DFT results

Crystal  Space group  Method  Remark  Result
cubic Ba2ZrMnO6  Fm-3m, cubic  DD-RSH-CAM  not the ground state  total spin moment 3.0 μB/formula unit
LaCuGa  Pnma  r2SCAN+rVV10  -  total spin moment 0.00 μB per formula unit
Th3P4-type La3Te4  -  r2SCAN  -  total spin moment 0.00 μB/formula unit
KVO2(SeO4)·H2O  P21/c  HSE06  -  total magnetic moment 0.00 μB per formula unit
monoclinic ThPt2Sn2  P21/m, monoclinic  r2SCAN  -  net moment per formula unit 0.00 μB
orthorhombic dichlorine tetroxide (Cl2O4)  Pnma, orthorhombic  r2SCAN+D4  -  total spin moment 0.00 μB per formula unit
L10 platinum manganese  -  PBEsol  -  net magnetic moment per f.u. 0.00 μB
orthorhombic ZrTiSi4(BH4)8F16  C222, orthorhombic  r2SCAN+rVV10  -  magnetic moment per formula unit 0.00 μB